Calculations on the hydrogen–tungsten complex (Hᵢ–W_Mo) in molybdenite (MoS₂) [No. 194] with HSE06 (remark: shallow levels aren't counted) yield a maximum stable defect charge q of 1 e and a minimum stable charge of -1 e.
Calculations on boron diffusing interstitially in ordered zinc-blende SiGe (q=+1) with HSE06 (remark: In earlier runs, with structures that HSE06 relaxed itself, its barrier was 0.72 eV, so r2SCAN's may not suit this or the later methods) yield a migration barrier in all three dimensions of 0.62 eV.